Calculated properties

We ran r²SCAN+rVV10 on La6As2P3Se (C2/m) and found that its ε″ (interband, 0.5 eV) is 0.53, its ε″ (interband, 0.75 eV) is 0.21, its ε″ (interband, 1 eV) is 0.20, its ε″ (interband, 1.25 eV) is 1.2, its ε″ (interband, 1.5 eV) is 4.0 and its ε″ (interband, 2 eV) is 6.9. When GaCsAs4 (Pnma) is calculated with r²SCAN+rVV10, the calculated density is 5.06 g cm⁻³, the energy above the convex hull of competing phases is 10 meV atom⁻¹ and the E_coh is 3.09 eV per atom. When Ta12O29(PO4) (C2) is calculated with r2SCAN meta-GGA, the magnetic moment is 0.0 μB per atom. We ran r²SCAN+rVV10 on NbTa2C3 (Amm2) and found that its N(E) within ~0.4 eV of EF is 0.717 states/eV per atom. When NbMnBa2S6 (Fm-3m) is calculated with r²SCAN + SOC, the magnetic anisotropy constant K is 0.041 MJ/m³ and the magnetocrystalline energy is 0.059 meV per magnetic atom. When potassium hexafluoroiridate(V) (R-3) is calculated with HSE06 hybrid DFT, the calculated Eg is 2.0 eV. When Ga3NSb2 (Pmm2) (in the unit cell of Ga3NAs2) is calculated with r2SCAN meta-GGA, the N(E) within ~0.4 eV of EF is 0.156 states/eV per atom. When CaB5O7F3 (Cmc2_1) is calculated with r2SCAN meta-GGA, the magnetic moment is 0.0 μB per atom. When Cr3Sn2Se8 (C2/m) is calculated with r2SCAN meta-GGA, the elastic tensor component C46 is 4.1 GPa. When Ga2Cu5Ni (P4/mmm) is calculated with r2SCAN meta-GGA, the width of the energy range where the principal components of Re ε differ in sign is 0.00 eV and the mean ε2 over 800–2500 nm (interband only, no Drude term) is 16. When a neutral Pd-on-In antisite in Mg5Pd4In4 (P-1) (26-atom cell) is calculated with r2SCAN meta-GGA, the N(E) within ~0.4 eV of EF is 0.304 states/eV per atom. We ran DFT-LDA on CaK2H4 (I4/mmm) and found that its calculated Eg is 3.1 eV. When double perovskite ReYSr2O6 is calculated with r2SCAN meta-GGA, the Re–O nearest-neighbor distance is 1.94 Å, the Y–O nearest-neighbor distance is 2.20 Å and the Sr–O nearest-neighbor distance is 2.54 Å. We ran r²SCAN+rVV10 with HSE06 band edges on orthorhombic PbO(100)/cubic AlP(110) and found that its valence band offset ΔEv (positive if lower in AlP) is 0.53 eV and its conduction band offset ΔEc (positive if lower in AlP) is 1.17 eV. When a (010)-oriented surface of cerium monosilicide (Pnma) (slab thickness = 5.8 Å) is calculated with DFT (PBEsol), the magnetic moment is 0.5 μB per atom. When tetragonal thallium indium ditelluride (I4/mcm) is calculated with r²SCAN + SOC, the hole-band spin splitting is 0.00 meV, the coefficient α of the SOC-induced valence-band spin splitting is 0.00 eV Å, the spin splitting of the conduction band is 0.00 meV and the conduction band spin splitting parameter αc is 0.00 eV Å. When AlPtMn (P6_3/mmc) is calculated with r2SCAN meta-GGA, the fractional change in magnetic moment per fractional change in volume is 0.39 and the modulus of hydrostatic compression is 151 GPa. When Al4CdP4Se (R3m) is calculated with r2SCAN meta-GGA, the maximum longitudinal piezoelectric stress coefficient is 0.13 C/m², the maximum longitudinal piezoelectric coefficient d33* is 1.0 pC/N, the maximum shear piezoelectric charge constant is 1.3 pC/N, the magnitude of dh is 0.2 pC/N, the longitudinal g_max is 11.1 mV m/N and the maximum piezoelectric coupling k² for the thickness mode is 0.1 %. We ran SevenNet-l3i5 (machine-learned potential) on Ag3Si2 (R-3m) (in the unit cell of Cu3Si2) and found that its min. optical phonon freq. at Γ (imag. as negative) is 56.46 cm^-1. We ran r²SCAN+rVV10 on amorphous 35.1Al2O3-64.9HfO2 (mol%) (remark: a learned potential made the glass) and found that its mass density (ρ) is 6.742 g cm⁻³, its tensile modulus is 159.952 GPa, its average cation coordination number is 5.511, its bond length averaged over all bonds is 1.979 Å and its formation energy relative to the pure elements is -3.480 eV per atom. When Al4In2N3P3 (Cm) is calculated with HSE06 hybrid DFT, the mean bond length at the In site for 2-fold coordination is 2.203 Å. When C10H11N3O2 (P-1) is calculated with r²SCAN+rVV10 shifted to the HSE06 gap, the calculated absorption onset relative to the band gap is 0.21 eV, the photon energy hν at the 10 per micron onset of direct absorption is 2.26 eV, the α_dir(589 nm) is 0.00 per μm and the ideal PCE at 0.5 μm absorber thickness (direct transitions only) is 11.9 %. When Zn2Cd2S3Se (Amm2) is calculated with LAK (remark: doubtful: it includes the strain energy of another functional's geometry), the formation energy is -1.0 eV per atom. We ran r²SCAN+U+rVV10 on CsMnPuCl6 (P312) and found that its magnitude of ms(Mn) with SOC is 4.49 μ_B, its magnitude of ms(Pu) with SOC is 4.54 μ_B and its spin contribution to the total magnetic moment with SOC is 0.14 μB per formula unit.